InSn$_2$ (space group I4/mmm, #139) by DFT (r2SCAN) -> unit cell volume 162.7 Å³, number of atoms in the cell 6, volume per atom 27.12 Å³